CuNiO2 in Cmme; r²SCAN+U; unit cell volume (16 atoms) 150.4 Å³; volume per atom 9.400 Å³
K₂CdCl₂Br₂ in I4/mmm, #139; PET-OMAD-S+D3(BJ) (machine-learned potential); unit cell volume 414.1 Å³; number of atoms in the cell 14
CdHgZn₅Te₇ in R3m, #160; Stillinger-Weber (force field); unit cell volume (hexagonal axes) 1254 Å³; number of formula units Z 3; volume per atom 29.85 Å³
Zr₃N₄ in C2/m, #12; PBEsol (remark: doubtful: two programs disagree under PBEsol); unit cell volume (14 atoms) 186.8 Å³
AmCl3 in P63/m; PBEsol; unit cell volume (8 atoms) 191.6 Å³; volume per atom 23.94 Å³
MgIn2N2 in R-3m; r²SCAN+rVV10; unit cell volume (hexagonal axes) 216.3 Å³; number of formula units Z 3
CuRhO₂ in P3m1, #156; r²SCAN+U; unit cell volume (Z = 1) 44.12 Å³
CuFeIO₆ in Pc, #7; r2SCAN; unit cell volume (Z = 2) 193.9 Å³
SnGe₄S₄Se in R3m, #160; rev-vdW-DF2; unit cell volume (hexagonal axes, 30 atoms) 651.1 Å³
LaY₂AlO₆ in Cmc2₁, #36; r2SCAN; unit cell volume 553.6 Å³; number of formula units Z 4
MgGe₂SnTe₅ in P3m1, #156; rev-vdW-DF2; unit cell volume (9 atoms) 256.3 Å³
ZrCo3 in Cmcm; r2SCAN; unit cell volume 218.7 Å³; number of formula units Z 4; volume per atom 13.67 Å³
Fe2Co5 in C2/m; r2SCAN; unit cell volume 156.7 Å³; number of formula units Z 2; volume per atom 11.19 Å³
Cr₂AsP in Pmmn, #59; r2SCAN; unit cell volume 125.0 Å³; number of formula units Z 2
CaSnSe₂ in R3̄m, #166; BEEF-vdW; unit cell volume (hexagonal axes) 340.8 Å³; number of formula units Z 3; volume per atom 28.40 Å³
Hg3ZnS2Se2 in Cmm2; PBEsol; unit cell volume 405.0 Å³; number of atoms in the cell 16; volume per atom 25.31 Å³
Ba₂ZrTiO₆ in P4mm, #99; rigid-ion Morse (force field) (remark: doubtful); unit cell volume (10 atoms) 137.7 Å³; volume per atom 13.77 Å³
NiCo₂ in Fd3̄m, #227; MACE-MPA-0 (machine-learned potential); unit cell volume 277.2 Å³; number of atoms in the cell 24; volume per atom 11.55 Å³
BaMnSc₂S₅ in Cmcm, #63; r2SCAN; unit cell volume 786.6 Å³; number of atoms in the cell 36
In₂S in R3̄m, #166; r²SCAN+rVV10; unit cell volume (hexagonal axes) 443.0 Å³; number of formula units Z 6
rock-salt SnS in Fm-3m; WC; unit cell volume 193.1 Å³; number of atoms in the cell 8
Rb₂TaF₂Br₄ in C2/m, #12; r2SCAN; unit cell volume 540.6 Å³; number of formula units Z 2
WMo₂Al in P4₂/mmc, #131; PET-OMAD-S (machine-learned potential); unit cell volume (8 atoms) 119.9 Å³; volume per atom 14.99 Å³
LaCoGa₆ in P4/mmm, #123; HSE06; unit cell volume 144.0 Å³; number of formula units Z 1